{"compound": "In4Al2P3As3", "space_group": "R3, No. 146", "system": "neutral phosphorus vacancy defect (Vac_P), supercell size: 24 atoms", "method": "revTPSS", "computed gap between filled and empty levels [eV]": 0.000}
{"compound": "BaLa2FeS5 (barium lanthanum iron sulfide)", "space_group": "I4/mcm, No. 140", "system": "neutral iron vacancy defect (Vac_Fe), supercell size: 36 atoms", "method": "HSE06 hybrid DFT", "computed gap between filled and empty levels [eV]": 1.039, "net spin moment of the cell [μB]": 14, "largest spin moment on one atom [μB]": 3.822}
{"compound": "Ga5Al3N4P4", "space_group": "Pm, No. 6", "system": "arsenic atom occupying a phosphorus lattice site (As_P) (site 2 of 4), 1 in every 8 substituted", "method": "r2SCAN+D3(BJ)-ATM", "computed gap between filled and empty levels [eV]": 0.000}
{"compound": "SbTe", "space_group": "P-3m1, No. 164", "system": "iron atom occupying an antimony lattice site (Fe_Sb) (site 2 of 3), 1 in every 24 substituted", "method": "HSE06 hybrid DFT", "remark": "doubtful: the moment doesn't fit the electron count, so bands are partly filled on this k-mesh", "computed gap between filled and empty levels [eV]": 0.000, "net spin moment of the cell [μB]": 4.5, "largest spin moment on one atom [μB]": 3.506}
{"compound": "6H-SiC", "space_group": "P63mc", "system": "Mo substituting for Si (site 1 of 3), 16.7% Mo", "method": "HSE06 hybrid DFT", "computed gap between filled and empty levels [eV]": 0.000}
{"compound": "wolframite InTaO4", "space_group": "P2/c", "system": "Re substituting for Ta, 1 in 4", "method": "RS-DDH", "computed gap between filled and empty levels [eV]": 2.455, "net spin moment of the cell [μB]": 2, "largest spin moment on one atom [μB]": 1.053}
{"compound": "Sc2VO5 (scandium vanadium oxide)", "space_group": "I-4, No. 82", "system": "niobium atom occupying a vanadium lattice site (Nb_V) (4-fold site), 1 in every 5 substituted", "method": "PBE0", "computed gap between filled and empty levels [eV]": 1.167, "net spin moment of the cell [μB]": 5, "largest spin moment on one atom [μB]": 1.026}
{"compound": "In3Ga2As3Sb2", "space_group": "F222", "system": "Ge substituting for Ga, 1 in 6", "method": "DFT (PBEsol)", "computed gap between filled and empty levels [eV]": 0.000}
{"compound": "Pb8S5Se3", "space_group": "P2/m", "system": "neutral S vacancy (site 3 of 4), 32-atom cell", "method": "r2SCAN meta-GGA", "computed gap between filled and empty levels [eV]": 0.000}
{"compound": "chalcopyrite CuBSe2", "space_group": "I-42d, No. 122", "system": "ruthenium atom occupying a copper lattice site (Ru_Cu), 1 in every 8 substituted", "method": "DD-r2SCANH", "computed gap between filled and empty levels [eV]": 0.000}
{"compound": "VMo2CrO6 (vanadium molybdenum chromium oxide)", "space_group": "R3, No. 146", "system": "tungsten atom occupying a chromium lattice site (W_Cr), 1 in every 4 substituted", "method": "HSEsol", "remark": "doubtful: the moment doesn't fit the electron count, so bands are partly filled on this k-mesh", "computed gap between filled and empty levels [eV]": 0.000, "net spin moment of the cell [μB]": 2.25, "largest spin moment on one atom [μB]": 2.497}
{"compound": "ilmenite CdSnO3", "system": "iron atom occupying a tin lattice site (Fe_Sn), 1 in every 8 substituted", "method": "DD-RSH-CAM", "computed gap between filled and empty levels [eV]": 0.000, "net spin moment of the cell [μB]": 4, "largest spin moment on one atom [μB]": 4.218}
{"compound": "FeSi-type RuGe", "system": "lithium atom occupying a ruthenium lattice site (Li_Ru), 1 in every 16 substituted", "method": "DFT (PBEsol)", "computed gap between filled and empty levels [eV]": 0.000}
{"compound": "Pb6S2Se3Te", "space_group": "P-3m1", "system": "Sb substituting for Pb (site 1 of 3), 1 in 24", "method": "HSE06 hybrid DFT", "computed gap between filled and empty levels [eV]": 0.000}